Computed values

Y3RuNi2 (P4/mmm) by MACE-MPA-0 (machine-learned potential) → volume of the conventional unit cell 118.4 Å³, number of formula units Z 1
Cm6IrCl11 (C2/m) by r2SCAN+rVV10 → volume of the conventional unit cell 917.3 Å³, number of atoms in the cell 36
Mg2YSbO6 (R3) by GGA-PBEsol → volume of the conventional unit cell (hexagonal axes) 349.6 Å³, number of formula units Z 3, volume per atom 11.65 Å³
La2Zn2N3 (C2/m) by r²SCAN → volume of the conventional unit cell (14 atoms) 213.5 Å³